Calculated properties

| formula | space group | method | result |
|---|---|---|---|
| CaLaPt8B2 | P6/mmm | r²SCAN | L* (CIELAB colour) 79; a* 3; b* 6; CIE 1976 a,b chroma 7 |
| AlInS₃ | R3c, #161 | GW (G0W0 from PBE) | calculated minimum vertical band gap 2.700 eV |